Simulation summary

Q: What does DFT-r2SCAN give for cubic MnZrF6 (Fm-3m)?
A: The unit cell volume is 558.7 Å³ and the number of formula units Z is 4.

Q: What does SG4 give for Cu5Li4 (I4/mmm)?
A: The cell volume is 219.0 Å³ and the number of formula units Z is 2.

Q: What does DFT-HSE06 give for Au3Na2KSbAs (R3m)?
A: The unit cell volume (hexagonal axes) is 621.2 Å³ and the number of atoms in the cell is 24.

Q: What does PBE+D3(BJ) give for ReMoS3Se (P3m1)?
A: The cell volume V is 212.5 Å³ and the number of atoms in the cell is 12.

Q: What does DFT-PBEsol give for BaCaAuAs (F-43m)?
A: The volume of the conventional unit cell is 428.9 Å³ and the number of formula units Z is 4.

Q: What does TM give for Be2Cd3Se4Te (Imm2)?
A: The conventional cell volume is 476.3 Å³ and the number of formula units Z is 2.

Q: What does DFT-r2SCAN give for NiCo2B (Pnma)?
A: The unit cell volume is 148.2 Å³ and the number of atoms in the cell is 16.

Q: What does PET-OMat-S (machine-learned potential) give for Cd3HgO4 (Pmmm)?
A: The volume of the conventional unit cell is 112.3 Å³ and the number of formula units Z is 1.

Q: What does DFT-r2SCAN give for Sc3AlO (Pm-3m)?
A: The volume of the conventional unit cell is 83.50 Å³ and the number of formula units Z is 1.

Q: What does MACE-MPA-0 (machine-learned potential) give for CuRh5Ni4 (P4/mmm)?
A: The unit cell volume is 128.7 Å³ and the number of formula units Z is 1.

Q: What does rigid-ion Morse (force field) give for ZnSiO3 (Cm)?
A: The conventional cell volume is 200.7 Å³ and the number of atoms in the cell is 20.

Q: What does DFT-r2SCAN give for ScMg4Zr (Pmmm)?
A: The cell volume is 136.6 Å³ and the number of formula units Z is 1.